Calculated properties

wurtzite ZnS (space group P63mc), started as wurtzite | PBE | energy relative to zinc blende: 2.84 meV atom⁻¹
B1 N1 (space group P6₃/mmc, #194) | PET-OMAD-S (machine-learned potential) | energy relative to zinc blende: 1701 meV atom⁻¹
Se1 Zn1 (space group P6₃/mmc, #194) | MACE-MPA-0 (machine-learned potential) | energy relative to zinc blende: 318.1 meV atom⁻¹